Q: What does r2SCAN give for hexagonal V2GeC (#194)?
A: The density is 6.60 g cm⁻³, the energy relative to the most stable decomposition products is -34 meV atom⁻¹, the cohesive energy is 5.75 eV atom⁻¹ and the density of states at the Fermi energy is 0.62 per eV per atom.
Experimentally, it has a density of 6.49 g/cm³ (theoretical density from lattice parameters).

Q: What does PBEsol give for cubic AlSb (aluminum antimonide) (#216)?
A: The incompressibility is 54 GPa.
In the lab, it shows a bulk modulus of 59.3 GPa (single crystal, 300 K).

Q: What does PBEsol give for α-Li2O (external pressure of 3 GPa)?
A: The lowest optical phonon frequency at Γ (imaginary shown as negative) is 479.1 cm⁻¹, the lattice thermal conductivity (κxx + κyy + κzz)/3 at room temperature is 27.13 W m⁻¹ K⁻¹ and the orientation-averaged phonon thermal conductivity at room temperature for isotopically pure material is 28.29 W m⁻¹ K⁻¹.

Task: estimate the PBEsol result for Ga3P2N (I-4m2).
Answer: lowest optical phonon frequency at Γ (imaginary shown as negative) 90.17 cm⁻¹, lattice thermal conductivity (κxx + κyy + κzz)/3 at room temperature 28.50 W m⁻¹ K⁻¹, lattice thermal conductivity perpendicular to the c axis at room temperature 30.24 W m⁻¹ K⁻¹ and orientation-averaged phonon thermal conductivity at room temperature for isotopically pure material 29.33 W m⁻¹ K⁻¹

Task: estimate the PBEsol result for monoclinic ordered Sn0.125Si0.875C (#8).
Answer: volume per atom 11 Å3/atom

Task: estimate the SevenNet-l3i5 (machine-learned potential) result for NiAs-type CuSn (#194) (external pressure of 4 GPa) (remark: without LO-TO splitting).
Answer: ω_max(Γ) 220 cm⁻¹

Task: estimate the r2SCAN result for orthorhombic CaWMoO7 (calcium tungsten molybdenum oxide) (#28).
Answer: modulus of elasticity in shear 29 GPa and Young's modulus 73 GPa

Task: estimate the r2SCAN result for MoCo2Al (P4/mmm).
Answer: formation enthalpy -0.2 eV atom⁻¹

Task: estimate the r2SCAN+rVV10 result for hexagonal K-Ba-Bi compound KBaBi (#194).
Answer: formation enthalpy -0.9 eV atom⁻¹

Task: estimate the r2SCAN+rVV10 result for orthorhombic OsKO2F2 (#20).
Answer: volume per atom 13 Å3/atom

Task: estimate the r2SCAN result for orthorhombic Na-Ca-Pd compound NaCa2Pd2 (#71).
Answer: lowest principal value of ρe-ph at room temperature from the r2SCAN functional 4.79 micro-ohm cm, maximum-to-minimum directional resistivity ratio from the r²SCAN functional 2.44, Ziman resistivity ρe-ph at T = 77 K (r²SCAN) 1.48 micro-ohm cm, r2SCAN phonon-limited TCR at room temperature 0.347 % per K, Drude momentum relaxation time at room temperature calculated with r²SCAN 31.5 fs and unscreened plasma frequency ωp from the r²SCAN functional 4.60 eV

Q: What does r2SCAN give for trigonal Co5Si2 (cobalt silicide) (#164)?
A: The highest magnetic moment on any atom is 1.88 μ_B, the μ0M is 0.96 T, the magnitude of the spin polarisation P at the Fermi energy is 55 % and the energy by which FM order is favored over the best competing order is 5 meV per magnetic atom.